Computed values

With HSE06 hybrid DFT, we obtain for CaMnFeF6 [P42nm] a computed energy gap of 3.78 eV. With HSE06 hybrid DFT, we obtain for PdInBi [Cmcm] a computed energy gap of 0.00 eV. With r2SCAN-L, we obtain for YNiHgGe2 [I-4m2] (+2.25% biaxial strain in the (001) plane) a computed energy gap of 0.00 eV. Calculations on Rh7Ag [Fm-3m] (-1.2% biaxial strain in the (001) plane) with r2SCAN meta-GGA yield a computed energy gap of 0.00 eV.